PET-OMAD-S (machine-learned potential) run on rock-salt SnP [Fm3̄m] finished: mean linear thermal expansivity at 300 K = 15.92 10⁻⁶/K, Grüneisen parameter at 300 K = 1.982, heat capacity Cp at 300 K = 48.74 J/(mol K), S(298.15 K) = 71.82 J/(mol K)
GGA-PBEsol run on hcp Li [P6₃/mmc] finished: mean linear thermal expansivity at 300 K = 35.39 10⁻⁶/K, Grüneisen parameter at 300 K = 0.767, heat capacity Cp at 300 K = 23.45 J/(mol K), S(298.15 K) = 26.85 J/(mol K) [observed: Li (Im-3m): linear thermal expansion coefficient 45 10⁻⁶/K (298 K), Grüneisen parameter 0.9 (298 K); Li (Na type (bcc), Im-3m): standard entropy 29.1 J/(mol K) (298 K); Li (bcc, Im-3m): heat capacity 24.77 J/(mol K) (293.15 K)]
GGA-PBEsol run on cubic TiPtSi [F4̄3m] finished: mean linear thermal expansivity at 300 K = 6.320 10⁻⁶/K, Grüneisen parameter at 300 K = 1.543, heat capacity Cp at 300 K = 67.14 J/(mol K), S(298.15 K) = 78.27 J/(mol K)
PET-OMAD-S (machine-learned potential) run on cubic Sc₆BCSn₂ [Fm3̄m] finished: mean linear thermal expansivity at 300 K = 8.082 10⁻⁶/K, Grüneisen parameter at 300 K = 1.189, heat capacity Cp at 300 K = 217.9 J/(mol K), S(298.15 K) = 262.3 J/(mol K)